Calculated properties

Calculations on 1T-NbS2 (space group P-3m1) with LDA yield a unit cell volume (Z = 1) of 52.99 Å³.
Calculations on hexagonal Mg₄IrNiIn₂ (space group P6̄m2, #187) with optB88-vdW yield a unit cell volume (8 atoms) of 154.7 Å³.
Calculations on monoclinic ordered In₀.₅Ga₀.₅Se₀.₅S₀.₅ (space group Pm, #6) with HISS yield a unit cell volume of 241.5 Å³, a number of atoms in the cell of 8 and a volume per atom of 30.19 Å³.
With r2SCAN+rVV10, we obtain for Ruddlesden-Popper barium orthoplumbate (space group I4/mmm, #139) a unit cell volume (14 atoms) of 245.4 Å³.